Calculations on orthorhombic BaO$_7$SrTa$_2$ [Immm] with Boltzmann equation in the hybrid HSE06 yield a share of the lattice thermal conductivity that is tunnelling between modes at 300 K by the Boltzmann equation in HSE06 of 14.15 %, a ratio of the best direction's lattice thermal conductivity to the worst's at 300 K by the Boltzmann equation in HSE06 of 3.09, a lattice thermal conductivity in its worst direction at 300 K by the Boltzmann equation in HSE06 of 1.83 W/(m K), a mean width of the phonons, as a share of their frequency, at 300 K by the Boltzmann equation in HSE06 of 2.72 % and a mean lattice thermal conductivity in HSE06 at 300 K of 4 W/(m K). With Boltzmann equation in the hybrid HSE06, we obtain for triclinic Na$_2$O$_7$Se$_2$ [P$\bar{1}$] a share of the lattice thermal conductivity that is tunnelling between modes at 300 K by the Boltzmann equation in HSE06 of 38.00 %, a ratio of the best direction's lattice thermal conductivity to the worst's at 300 K by the Boltzmann equation in HSE06 of 1.68, a lattice thermal conductivity in its worst direction at 300 K by the Boltzmann equation in HSE06 of 0.62 W/(m K), a mean width of the phonons, as a share of their frequency, at 300 K by the Boltzmann equation in HSE06 of 7.60 % and a mean lattice thermal conductivity in HSE06 at 300 K of 0.85 W/(m K). With Boltzmann equation in the hybrid HSE06, we obtain for bunsenite (NiO) a share of the lattice thermal conductivity that is tunnelling between modes at 300 K by the Boltzmann equation in HSE06 of 0.00 % and a mean width of the phonons, as a share of their frequency, at 300 K by the Boltzmann equation in HSE06 of 1.50 %. With Boltzmann equation in the hybrid HSE06, we obtain for Zn2GeO4 [Imma] a share of the lattice thermal conductivity that is tunnelling between modes at 300 K by the Boltzmann equation in HSE06 of 4.00 %, a ratio of the best direction's lattice thermal conductivity to the worst's at 300 K by the Boltzmann equation in HSE06 of 1.23, a lattice thermal conductivity in its worst direction at 300 K by the Boltzmann equation in HSE06 of 11.33 W/(m K), a mean width of the phonons, as a share of their frequency, at 300 K by the Boltzmann equation in HSE06 of 2.10 %, a mean lattice thermal conductivity at 300 K by the Boltzmann equation in HSE06 of 12.24 W/(m K) and a mean lattice thermal conductivity in HSE06 at 300 K in grains of 20 nm of 3.99 W/(m K). With Boltzmann equation in the hybrid HSE06, we obtain for olivine-type Mn$_2$S$_4$Si a share of the lattice thermal conductivity that is tunnelling between modes at 300 K by the Boltzmann equation in HSE06 of 12.37 % and a mean width of the phonons, as a share of their frequency, at 300 K by the Boltzmann equation in HSE06 of 2.96 %.